According to r2SCAN+U, trigonal CuCoCrF6 (space group P-31c) has a total magnetic moment of 6.00 μB/formula unit.
At the r2SCAN level, tetragonal Li2CoNi6Ga3 (space group I4/mmm) shows a total magnetic moment of 0.00 μB/formula unit.
At the LDA level, hexagonal MnFeGe (space group P6_3/mmc) (remark: other calculations of this phase find no net moment) shows a total magnetic moment of 2.66 μB/formula unit.
According to r2SCAN, cubic Co3O4 (space group Fd-3m) (remark: other calculations of this phase find no net moment) has a total magnetic moment of 6.62 μB/formula unit.
According to PBEsol, rhombohedral Zr2TiNi9 (space group R-3m) has a total magnetic moment of 0.00 μB/formula unit.
At the r2SCAN level, Cs2Zn3GaP4 (space group C222) shows a total magnetic moment of 0.00 μB/formula unit.
According to r2SCAN, Sr5MnO7 (space group P4/mmm) has a total magnetic moment of 0.00 μB/formula unit.
At the PBEsol level, tetragonal TiTa2FeCoGeC3 (space group P4mm) shows a total magnetic moment of 0.00 μB/formula unit.
According to r2SCAN+D4, hexagonal GeAs (space group P6_3mc) has a total magnetic moment of 0.00 μB/formula unit.
According to r2SCAN, tetragonal Ba3In2S5I2 (space group I4/mmm) has a total magnetic moment of 0.00 μB/formula unit.
According to r2SCAN+rVV10, orthorhombic Ba3GeCl2 (space group Immm) has a total magnetic moment of 0.00 μB/formula unit.
According to HSE12s, YVO3 (space group Pnma) has a total magnetic moment of 2.0 μB/formula unit.
According to r2SCAN+rVV10, Nb6SI9 (space group P-1) has a total magnetic moment of 0.00 μB/formula unit.
At the PBEsol+SOC level, hexagonal EuCu (space group P6_3/mmc) (remark: another spin order may be lower) shows a total magnetic moment of 7.21 μB/formula unit.
At the r2SCAN level, orthorhombic BaSmIr (space group Pbcm) (remark: 4f moments left out) shows a total magnetic moment of 0.00 μB/formula unit.
At the r2SCAN+U level, monoclinic CaLaMnWO6 (space group Pc) shows a total magnetic moment of 0.00 μB/formula unit.
According to r2SCAN+rVV10, cubic GeSi7C8 (space group F-43m) has a total magnetic moment of 0.00 μB/formula unit.
According to r2SCAN+rVV10, tetragonal Tl4Sb (space group P4/mcc) has a total magnetic moment of 0.00 μB/formula unit.
At the r2SCAN+rVV10 level, AlB2-type NbB2 (space group P6/mmm) shows a total magnetic moment of 0.00 μB/formula unit.
At the r2SCAN level, Ag2OF (space group Cmme) (remark: the magnetic order is undecided) shows a total magnetic moment of 0.00 μB/formula unit.
According to r2SCAN+U, tetragonal Sr2CuSbO6 (space group I4/m) has a total magnetic moment of 0.00 μB/formula unit.
According to PBEsol, tetragonal Sc4MoIr3 (space group I4/mmm) (remark: doubtful; another spin order may be lower) has a total magnetic moment of 0.68 μB/formula unit.
At the r2SCAN+U+rVV10 level, trigonal MgHg2 (space group P-3m1) shows a total magnetic moment of 0.00 μB/formula unit.
According to r2SCAN, Lu5Ge3 (space group P63/mcm) has a total magnetic moment of 0.00 μB/formula unit.